First-principles data

[r2SCAN] CaSe3 (P-421m): total spin moment = 0.00 μB/formula unit
[r2SCAN] ThPt2Si2 (P4/nmm): total spin moment = 0.00 μB/formula unit
[r2SCAN] K2LiAsF6 (Fm-3m): total spin moment = 0.00 μB/formula unit
[rev-vdW-DF2] KErTe2 (R-3m) (remark: 4f moments left out): total spin moment = 0.00 μB/formula unit
[PBE+U] Yb2Ni12P7 (P-6): total spin moment = 2.11 μB/formula unit
[r²SCAN+rVV10] Rb2Mo3As3 (P-6m2): total spin moment = 0.00 μB/formula unit
[rev-vdW-DF2] Ga8ZrGe3Br32 (C2/m): total spin moment = 0.00 μB/formula unit
[r2SCAN] Ga2Ti2O7 (I4/m): total spin moment = 0.00 μB/formula unit